Computed values

In experiments on Hf0.5Zr0.5O2 (alloy), the static permittivity is 61 (10 nm film, 1 kHz, zero bias, oxygen-deficient (0.1 s ozone dose), mixed orthorhombic/tetragonal, small-signal capacitance). When HfZrO4 (space group P-1) is calculated with DFT (r2SCAN), the static dielectric constant is 18.8. We ran r2SCAN+D4 on La2GeI2 (space group R-3m, #166) and found that its static dielectric constant is 24.8. Experiment gives unstrained Y2O3 (Ia-3) a static permittivity of 15 (approximate value). When hexagonal Y2O3 (space group P-3m1, #164) (+1.5% shear deformation between [11-20] and [0001]) is calculated with DFT-PBEsol, the static dielectric constant is 19.3. When ordered K0.25Na0.75I (space group Pm-3m, #221) is calculated with DFT-PBEsol, the static dielectric constant is 8.3. When CdSnF6 (space group R-3, #148) is calculated with DFT-PBE, the static dielectric constant is 5.7. We ran DFT (r2SCAN) on GaGeSiAs (space group R3m, #160) and found that its static dielectric constant is 13.5. When ScSn3F9 (space group R-3) is calculated with r2SCAN+rVV10, the static dielectric constant is 13.2. When Cu3TaTe3Se (space group R3m, #160) is calculated with DFT (r2SCAN), the static dielectric constant is 8.3. We ran DFT (r2SCAN) on TaO2(OCN) (space group Pc, #7) and found that its static dielectric constant is 67.1. We ran DFT (r2SCAN) on La2W3O12 (space group C2/c, #15) and found that its static dielectric constant is 11.0. When Lu2(CN2)Cl4 (space group C2/m) is calculated with r2SCAN+D4, the static dielectric constant is 6.1. We ran DFT-PBEsol on K2HF (space group P4/mmm, #123) and found that its static dielectric constant is 7.2. When LaBi3S6 (space group Pmc21, #26) is calculated with r2SCAN+rVV10, the static dielectric constant is 59.4. Experiment gives BiI3 (rhombohedral, R-3) a static permittivity of 54 (in the basal plane). We ran PBE+D3(BJ) on BiI3 (space group P-31m, #162) and found that its static dielectric constant is 14.0. We ran DFT-PBEsol on K2TeO3 (space group P-3) (-4.5% biaxial strain in the (0001) plane) and found that its static dielectric constant is 7.0. We ran r2SCAN+rVV10 on K2HgTe2 (space group Ibam, #72) and found that its static dielectric constant is 10.1. We ran DFT (r2SCAN) on RbGaO2 (space group I-42d, #122) and found that its static dielectric constant is 8.9. Experimentally, unstrained RbCl (Fm-3m) has a static permittivity of 5.1. When rock-salt RbCl (space group Fm-3m) (-1.5% biaxial strain in the (001) plane) is calculated with DFT-PBEsol, the static dielectric constant is 5.1. We ran DFT (r2SCAN) on ordered PtAs1.5P0.5 (space group R-3, #148) and found that its static dielectric constant is 25.2. When Cs2W2O7 (space group C2/c, #15) is calculated with DFT (r2SCAN), the static dielectric constant is 5.4. When KBePO4 (space group Pna21, #33) is calculated with r2SCAN+rVV10, the static dielectric constant is 6.2. When ordered In0.75Al0.25P (space group P-43m, #215) (biaxial ε∥ = +2.4%, (001) plane) is calculated with r2SCAN+D3(BJ)-ATM, the static dielectric constant is 11.9. When RbGeBr3 (space group Pna21) is calculated with r2SCAN+rVV10, the static dielectric constant is 9.2. When GeSi3O8 (space group Cmmm) (+1% biaxial strain in the (001) plane) is calculated with DFT-PBEsol, the static dielectric constant is 12.3. When TbBiTe3 (space group R-3m, #166) is calculated with r2SCAN+rVV10, the static dielectric constant is 36.3. Experiment gives Hf3N4 (amorphous) a static permittivity of 30 (film, grown by atomic layer deposition). We ran r2SCAN+rVV10 on Hf3N4 (space group R-3m, #166) and found that its static dielectric constant is 55.2. When ordered Sc0.6In0.2Al0.2N (space group R3m, #160) is calculated with DFT-PBEsol (remark: doubtful), the static dielectric constant is 41.8. When NaAu(SO4)2 (space group P21/c, #14) is calculated with DFT (r2SCAN), the static dielectric constant is 7.8. We ran hybrid DFT (HSE06) on HgWO4 (space group C2/c) and found that its static dielectric constant is 11.4. We ran DFT-PBEsol on Rb2LiAlF6 (space group Fm-3m, #225) and found that its static dielectric constant is 10.9. When Na2Ta4O11 (space group R-3c, #167) is calculated with DFT (r2SCAN), the static dielectric constant is 53.8. In experiments on unstrained AlAs (zincblende, F-43m), the static permittivity is 10.1 (300 K). When AlAs (space group F-43m) (on the lattice of AlP) is calculated with PBE+D3, the static dielectric constant is 10.5.